## rhombohedral Hf3N (R-3c)
r2SCAN results
net moment: 0.00 μB/formula unit

## monoclinic Cu2B2Se3S (C2)
HSE06 results
net moment: 0.00 μB/formula unit

## orthorhombic K2NaAlBi2 (Ibam)
r2SCAN+rVV10 results
net moment: 0.00 μB/formula unit

## tetragonal NaMgAs (P4/nmm)
r2SCAN+rVV10 results
net moment: 0.00 μB/formula unit